[PBE] AlGaSc2N4 (space group P4/mmm, #123): cell volume V (8 atoms) = 83.81 Å³, volume per atom = 10.48 Å³
[MACE-MPA-0 (machine-learned potential)] CaNiAgSi2 (space group F222): volume of the conventional unit cell = 347.2 Å³, number of formula units Z = 4, volume per atom = 17.36 Å³
[MACE-MPA-0 (machine-learned potential)] Yb2La2Se5S (space group Cm, #8) (remark: doubtful: it relaxed to a cell whose proportions differ from the given one's by over 8%): unit cell volume = 568.4 Å³, number of formula units Z = 2
[MS2] Zn2SrSb2O8 (space group P-3, #147): unit cell volume (13 atoms) = 223.9 Å³, volume per atom = 17.22 Å³
[r²SCAN] IrTaSi (space group F-43m, #216): cell volume V = 206.9 Å³, number of formula units Z = 4
[PBE] TaN (space group I41md, #109): unit cell volume (8 atoms) = 87.54 Å³, volume per atom = 10.94 Å³
[r²SCAN] GaAuCa (space group Pnma, #62): unit cell volume = 254.2 Å³, number of formula units Z = 4
[PBEsol] Nb3NaK2O9 (space group P3m1, #156): volume of the unit cell (Z = 1) = 190.6 Å³, volume per atom = 12.71 Å³
[PBE] Ni2GeSi (space group P21/m, #11): conventional cell volume = 103.9 Å³, number of formula units Z = 2
[PBEsol+U] anatase TiO2: conventional cell volume (Z = 4) = 140.0 Å³, volume per atom = 11.66 Å³
[r2SCAN+rVV10] In2Lu5Te8 (space group P2/m, #10): unit cell volume = 469.3 Å³, number of formula units Z = 1
[r²SCAN] GaMg8 (space group I4/mmm, #139): unit-cell volume (Z = 2) = 385.0 Å³
[rev-vdW-DF2] Al2B2N3P (space group P-6m2, #187): cell volume (Z = 1) = 101.9 Å³
[PET-OMAD-S (machine-learned potential)] Ti2PbC (space group P63/mmc): conventional cell volume (Z = 2) = 121.7 Å³
[r²SCAN] Ga3Ir2Ca2 (space group C2/m, #12): unit-cell volume = 273.4 Å³, number of formula units Z = 2
[r²SCAN] NiV6Ge (space group Pm-3, #200): cell volume (8 atoms) = 103.3 Å³, volume per atom = 12.91 Å³
[revPBE] alpha-GaTe (remark: it relaxed far from the starting structure): cell volume (Z = 12) = 1089 Å³
[PET-OMAD-S (machine-learned potential)] Ag2BaSiSe4 (space group I-42m, #121): volume of the unit cell (16 atoms) = 404.7 Å³, volume per atom = 25.30 Å³
[r²SCAN] GaAuCs2I6 (space group P4/mmm, #123): cell volume V (Z = 1) = 395.5 Å³
[r²SCAN] Al2O3 (space group P-3m1, #164): unit cell volume = 557.7 Å³, number of formula units Z = 11
[PBE] RuTiO3 (space group R3c, #161): volume of the unit cell (hexagonal axes) = 311.5 Å³, number of atoms in the cell = 30
[rev-vdW-DF2] Ge2STe (space group R3m, #160): unit cell volume (hexagonal axes, 12 atoms) = 285.1 Å³, volume per atom = 23.76 Å³
[r²SCAN] Fe5B3 (space group I4/mcm, #140): cell volume = 286.7 Å³, number of atoms in the cell = 32
[HISS] WScMgO4 (space group Imma, #74): unit cell volume = 313.7 Å³, number of formula units Z = 4
[PBEsol] Pd3AgBi (space group P21/m): cell volume (10 atoms) = 168.4 Å³
[PET-OMat-S (machine-learned potential)] fluorite-type Al2Pt: volume of the unit cell = 211.5 Å³, number of formula units Z = 4, volume per atom = 17.63 Å³
[r2SCAN+rVV10] RbAg2I3 (space group Pmn21): unit cell volume = 466.8 Å³, number of formula units Z = 2
[PET-MAD-S 1.6 (machine-learned potential)] CdScCsF6 (space group P312, #149): unit cell volume (Z = 1) = 182.3 Å³
[PET-OMAD-S (machine-learned potential)] InY3N4 (space group I4/mmm, #139): volume of the unit cell (Z = 2) = 223.1 Å³
[vdW-DF3-opt2] In4C2SSe (space group I-4, #82): conventional cell volume = 344.2 Å³, number of formula units Z = 2, volume per atom = 21.51 Å³
[r2SCAN+rVV10] TiNi3Te5 (space group P-1, #2): conventional cell volume (Z = 6) = 1226 Å³, volume per atom = 22.71 Å³
[SevenNet-l3i5 (machine-learned potential)] Ni6Pt4Co3Fe (space group Pm, #6): conventional cell volume (Z = 1) = 176.9 Å³, volume per atom = 12.63 Å³